## Ru2TiSi in Fm-3m
strained cells' levels (r2SCAN, without spin-orbit coupling) results
hole deformation potential: 1.9 eV

## HgAsP in No. 92, temperature: 600, bands: hse06, carriers: holes, doping: 19
strained cells' levels (r2SCAN, without spin-orbit coupling) results
hole deformation potential: 2.1 eV